Sc8As3PTe4 in R-3m, no. 166 / r2SCAN / PDOS(EF) of scandium 3d orbitals per eV per atom of Sc: 0.81 / PDOS(EF) of arsenic 4s orbitals per eV per atom of As: 0.004 / PDOS(EF) of arsenic 4p orbitals per eV per atom of As: 0.056 / PDOS(EF) of phosphorus 3p orbitals per eV per atom of P: 0.047 / PDOS(EF) of tellurium 5s orbitals per eV per atom of Te: 0.004 / PDOS(EF) of tellurium 5p orbitals per eV per atom of Te: 0.082
La2AuZn16 intermetallic in R3m, no. 160 / r2SCAN / PDOS(EF) of lanthanum 5d orbitals per eV per atom of La: 0.79 / PDOS(EF) of lanthanum 4f orbitals per eV per atom of La: 0.094 / PDOS(EF) of gold 5d orbitals per eV per atom of Au: 0.057 / PDOS(EF) of zinc 3d orbitals per eV per atom of Zn: 0.006
Nb2FeCo9 in P4/mmm / r2SCAN / PDOS(EF) of niobium 4d orbitals per eV per atom of Nb: 0.16 / PDOS(EF) of iron 3d orbitals per eV per atom of Fe: 0.25 / PDOS(EF) of cobalt 3d orbitals per eV per atom of Co: 0.49
Hf3In5 in Cmmm / r2SCAN / PDOS(EF) of hafnium 5d orbitals per eV per atom of Hf: 0.79 / PDOS(EF) of indium 5s orbitals per eV per atom of In: 0.043 / PDOS(EF) of indium 5p orbitals per eV per atom of In: 0.14
Pt2PdAl intermetallic in Fmmm, no. 69 / r2SCAN / PDOS(EF) of platinum 5d orbitals per eV per atom of Pt: 0.56 / PDOS(EF) of palladium 4d orbitals per eV per atom of Pd: 0.57 / PDOS(EF) of aluminum 3p orbitals per eV per atom of Al: 0.12
PtAg2 intermetallic in P-3m1, no. 164 / r2SCAN / PDOS(EF) of platinum 5d orbitals per eV per atom of Pt: 0.57 / PDOS(EF) of silver 4d orbitals per eV per atom of Ag: 0.039
V3NiRu4 intermetallic in I4/mmm, no. 139 / r2SCAN / PDOS(EF) of vanadium 3d orbitals per eV per atom of V: 0.45 / PDOS(EF) of nickel 3d orbitals per eV per atom of Ni: 1.89 / PDOS(EF) of ruthenium 4d orbitals per eV per atom of Ru: 0.47
Ag2ZnGa8 intermetallic in C2/m, no. 12 / r2SCAN / PDOS(EF) of silver 4d orbitals per eV per atom of Ag: 0.053 / PDOS(EF) of zinc 3d orbitals per eV per atom of Zn: 0.011 / PDOS(EF) of gallium 4s orbitals per eV per atom of Ga: 0.077 / PDOS(EF) of gallium 4p orbitals per eV per atom of Ga: 0.29
Cr2MnPt9 intermetallic in P4/mmm, no. 123 / r2SCAN / PDOS(EF) of chromium 3d orbitals per eV per atom of Cr: 1.13 / PDOS(EF) of manganese 3d orbitals per eV per atom of Mn: 0.18 / PDOS(EF) of platinum 5d orbitals per eV per atom of Pt: 0.92
RhPt3 in P4/mmm / r2SCAN / PDOS(EF) of rhodium 4d orbitals per eV per atom of Rh: 1.48 / PDOS(EF) of platinum 5d orbitals per eV per atom of Pt: 1.02
TiPd3Pt6 intermetallic in P21/m, no. 11 / r2SCAN / PDOS(EF) of titanium 3d orbitals per eV per atom of Ti: 0.32 / PDOS(EF) of palladium 4d orbitals per eV per atom of Pd: 1.15 / PDOS(EF) of platinum 5d orbitals per eV per atom of Pt: 0.96
Ba2InSn2 intermetallic in C2/m, no. 12 / r2SCAN / PDOS(EF) of barium 5d orbitals per eV per atom of Ba: 0.17 / PDOS(EF) of indium 5s orbitals per eV per atom of In: 0.019 / PDOS(EF) of indium 5p orbitals per eV per atom of In: 0.074 / PDOS(EF) of tin 5s orbitals per eV per atom of Sn: 0.012 / PDOS(EF) of tin 5p orbitals per eV per atom of Sn: 0.16